Simulation summary

At the r²SCAN+rVV10 level, ScPt(110) grown on trigonal La₂O₃(0001), coincidence cell 2 shows a shortest distance across of 2.01 Å and an interface dipole of 1.25 eV. At the r²SCAN+rVV10 level, ScPd₃(100) grown on NaI(100) shows a shortest distance across of 2.81 Å and an interface dipole of 1.42 eV. According to r²SCAN+rVV10, Y₃Ge₄(001) grown on LiO(0001) has a shortest distance across of 1.84 Å and an interface dipole of 1.09 eV. At the r²SCAN+rVV10 level, trigonal SiO₂(01-11) grown on YPtSb(110) shows a shortest distance across of 2.16 Å. At the r²SCAN+rVV10 level, NiS(10-11) grown on CoF₂(101) shows a shortest distance across of 2.15 Å. At the r²SCAN+rVV10 level, Fe(110) grown on NbFeSb(110) shows a shortest distance across of 2.44 Å and an interface dipole of 0.72 eV. According to r²SCAN+rVV10, VTc(100) grown on TiO₂(100) (P4₂/mnm) has a shortest distance across of 1.81 Å and an interface dipole of -1.46 eV. According to r²SCAN+rVV10, Pt(110) grown on cubic GaN(110) has a shortest distance across of 2.10 Å and an interface dipole of 0.57 eV. According to r²SCAN+rVV10, SiO₂(001) (P4₁2₁2) grown on Ba₂ZnSb₂(010) has a shortest distance across of 2.52 Å. At the r²SCAN+rVV10 level, TbMg(100) grown on SrTiO₃(100) shows a shortest distance across of 2.39 Å and an interface dipole of -1.00 eV. According to r²SCAN+rVV10, SiO₂(100) (I-42d) grown on Cs₂PtCl₆(110) has a shortest distance across of 2.17 Å. At the r²SCAN+rVV10 level, I4/mmm Pt2Si(112) on Pnma CaZrO3(100) shows a shortest distance across of 1.71 Å and an interface dipole of 1.75 eV.